Calculated properties

With rVV10, we obtain for F1 Tl1 (P4/nmm) a lowest optical phonon frequency at Γ (imaginary shown as negative) of 37.89 cm-1.
With HSE06 hybrid DFT, we obtain for Cu3Au-type ZrPt$_{3}$ (biaxially strained by -0.75% in the (001) plane) a lowest optical phonon frequency at Γ (imaginary shown as negative) of 113.4 cm-1.